Simulation summary

Q: What does r2SCAN give for AgBSe2 (space group Cc, monoclinic)?
A: The NN B–Se separation is 1.93 angstrom and the NN Ag–Se separation is 2.62 angstrom.

Task: estimate the r2SCAN+U result for VAlCa2O5 (space group Cm, monoclinic).
Answer: bulk elastic modulus 144 GPa

Task: estimate the r2SCAN result for CuYAsO (space group P4/nmm, tetragonal).
Answer: smallest principal value of ħω_p 1.48 eV, second-largest principal plasma energy ħω_p as a fraction of the largest 1, solar absorptance of a flat surface 57 %, plasmonic figure of merit −ε′/ε″ at 555 nm 0.00 and optical reflectivity at a wavelength of 555 nm 21 %

Task: estimate the r2SCAN+U result for Cr5RbO8 (space group C2/m, monoclinic).
Answer: magnetic moment 0.00 μB per atom

Q: What does rVV10 give for CH7F5N6O2S (space group P-1, triclinic) (external pressure of 3 GPa)?
A: The wavenumber of the lowest-lying optical phonon at the Brillouin zone centre (negative if imaginary) is 53.18 1/cm.

Task: estimate the r2SCAN+rVV10 result for AlCs3Te3 (space group P21/c, monoclinic) (T/K = 300).
Answer: ω at 50% κ_ph accumulation (100 nm grains) 17 1/cm and ω at 90% κ_ph accumulation (100 nm grains) 71 1/cm

Q: What does r2SCAN give for BaCa2MgZn4 (space group R-3m)?
A: The Fermi-level DOS projected onto Ba 5d orbitals (per eV per Ba atom) is 1.47, the Fermi-level DOS projected onto Ca 3d orbitals (per eV per Ca atom) is 0.88 and the Fermi-level DOS projected onto Zn 3d orbitals (per eV per Zn atom) is 0.005.

Task: estimate the r2SCAN+rVV10 result for a niobium substitutional on titanium (site 1 of 2) in Al2GaNiRh2Ti3 (space group Amm2, orthorhombic) (x_Nb = 11.1%).
Answer: near-Fermi-level density of states (DOS, window half-width ≈ 0.4 eV) 0.479 states/eV per atom

Task: estimate the r2SCAN+U and HSE06 result for VNbTaO6 (space group P-31c, trigonal).
Answer: highest polar longitudinal optical phonon frequency 782 1/cm

Task: estimate the AM05 result for RuTiLiSb (space group F-43m, cubic).
Answer: calculated E_g 0.85 eV

Q: What does LDA give for KRb4H5 (space group R-3m, rhombohedral) (biaxial ε_∥ = -3%, (0001) plane)?
A: The mean atomic volume is 22.7 Å³/atom.

Task: estimate the r2SCAN result for Ti3Bi2La2O12 (space group Fmm2, orthorhombic).
Answer: axial strain ε_a (%) at a volume strain of 1% 0.22, axial strain ε_b (%) at a volume strain of 1% 0.50 and % change in c per 1% change in cell volume 0.27

Q: What does r2SCAN give for Pt3CaB (space group P4mm, tetragonal)?
A: The E_f is -0.78 eV/atom.

Task: estimate the r2SCAN result for Pd2La2Ca3 (space group C2/m, monoclinic).
Answer: mean Bader charge on calcium atoms 1.16 e, mean Bader charge on lanthanum atoms 0.46 e and mean Bader charge on palladium atoms -2.21 e

Task: estimate the r2SCAN+rVV10 result for BiAgP2S6 (space group P-1, triclinic).
Answer: stiffness coefficient c44 23.5 GPa, stiffness coefficient c55 20.4 GPa, stiffness coefficient c66 13.6 GPa, stiffness coefficient c14 -8.0 GPa, stiffness coefficient c15 0.3 GPa and stiffness coefficient c16 0.5 GPa

Q: What does r2SCAN shifted to the HSE06 gap give for Sn2PtPdZr2 (space group Pm, monoclinic)?
A: The calculated optical absorption onset relative to E_g is 0.76 eV, the optical absorption edge at 10 μm⁻¹ (direct transitions only) is 1.88 eV, the direct absorption coefficient at 589 nm is 29 per μm and the ideal PCE at 0.5 μm absorber thickness (direct transitions only) is 13.8 %.

Task: estimate the r2SCAN result for Zn4AgMg5 (space group P4/mmm, tetragonal).
Answer: R at λ = 450 nm 84 %, R at λ = 550 nm 81 %, R at λ = 633 nm 89 % and R at λ = 650 nm 89 %

Q: What does r2SCAN+rVV10 give for Ag(001) on Hf-ended SrHfO3(101) (orthorhombic perovskite structure)?
A: The interlayer distance at the interface is 2.29 angstrom.

Task: estimate the r2SCAN+rVV10 result for ZrY2Te4 (space group C2/m, monoclinic).
Answer: electronic DOS at the Fermi energy 0.18 per eV per atom

Q: What does r2SCAN give for Zn3PdY3 (space group Imm2, orthorhombic)?
A: The mean Bader basin volume V_Bader of Y is 18.0 Å³, the mean Bader basin volume V_Bader of Pd is 25.6 Å³ and the mean Bader basin volume V_Bader of Zn is 24.9 Å³.

Q: What does r2SCAN+rVV10 give for H5O7InP2 (space group P63mc, hexagonal)?
A: The energy spacing of the two uppermost valence bands is 0.00 eV.

Task: estimate the HSE06+SOC result for Al0.875Ga0.125As/In0.1875Al0.3125Ga0.5P (substrate: GaAs(001)).
Answer: electron barrier from the first layer into the second layer -0.0836 eV, hole barrier from the first layer into the second layer 0.0649 eV, calculated energy gap of the first layer 1.96 eV and calculated energy gap of the second layer 1.95 eV

Task: estimate the PET-OMat-S (machine-learned potential) result for Rh3Ti2Y (space group P4/mmm, tetragonal) (remark: without LO-TO splitting).
Answer: top zone-centre optical mode 273 1/cm

Q: What does HSE06 give for Li6B4O9 (space group P21/c, monoclinic)?
A: The calculated E_g is 6.87 eV.